{"compound": "CaAuAl4Ge2", "space_group": "R-3m", "system": "(10-11) surface, ending in Al over Ge", "method": "r²SCAN", "E_vac − EF [eV]": 4.8}